DFT results

At the r2SCAN+rVV10 level, C6H6AsBrO3 in P2_1/c shows a calculated smallest valence-to-conduction band separation at the same k-point of 4.18 eV.
At the vdW-DF3-opt2 level, the (0001) face of lead bismuth telluride Pb2Bi2Te5 in P-3m1 shows an E_vac − EF of 5.6 eV.